Calculated properties

Task: estimate the r²SCAN+rVV10 result for the yttrium(0001)–scandium diboride (10−11) interface.
Answer: reversible work per unit area to separate the interface into two free surfaces 2.86 J m-2, adhesion energy W_ad (capped at twice the metal's surface energy) 2.42 J m-2, θ_c 0 degrees and interfacial spacing d 2.11 Å

Task: estimate the r²SCAN+rVV10 result for Pm-3m Ti3AlN(111) on P-3m1 Sb2Te(0001).
Answer: work per unit area to separate the interface into two free surfaces 1.81 J m-2, shortest nearest-neighbour distance across the interface 2.62 Å and contact potential difference 0.25 eV

Task: estimate the r²SCAN+rVV10 result for the chromium(110)–TaN-terminated ε-TaN-structured tantalum nitride (11−21) interface.
Answer: reversible work per unit area to separate the interface into two free surfaces 3.49 J m-2, adhesion energy W_ad (capped at twice the metal's surface energy) 3.49 J m-2, θ_c 83.5 degrees and interfacial spacing d 2.07 Å

Q: What does r²SCAN+rVV10 give for Fm-3m lithium chloride (100) on top of Fm-3m magnesium sulfide (100)?
A: The work per unit area to separate the interface into two free surfaces is 0.831 J m-2, the shortest nearest-neighbour distance across the interface is 2.51 Å and the interface dipole barrier is -0.615 eV.

Task: estimate the r²SCAN+rVV10 result for P2/c gadolinium tantalate (11-1) on top of Cmc2₁ Ag₂GeS₃(100).
Answer: work per unit area to separate the interface into two free surfaces 0.367 J m-2, shortest nearest-neighbour distance across the interface 2.44 Å and interface dipole barrier -0.0159 eV

Q: What does r²SCAN+rVV10 give for Im-3m W(100) on I-4 Ni3P(100), fit 2?
A: The work per unit area to separate the interface into two free surfaces is 5.50 J m-2, the shortest nearest-neighbour distance across the interface is 2.39 Å and the contact potential difference is -0.253 eV.

Q: What does r²SCAN+rVV10 give for I4/m Ti₅Te₄(110) on top of Fm-3m hafnium nitride (100)?
A: The work per unit area to separate the interface into two free surfaces is 1.18 J m-2, the shortest nearest-neighbour distance across the interface is 2.25 Å and the contact potential difference is 1.53 eV.

Task: estimate the r²SCAN+rVV10 result for P6₃/mmc InGaO₃(0001) on top of P-3m1 praseodymium oxysulfide (0001).
Answer: work per unit area to separate the interface into two free surfaces 1.52 J m-2, shortest nearest-neighbour distance across the interface 1.90 Å and interface dipole barrier 0.956 eV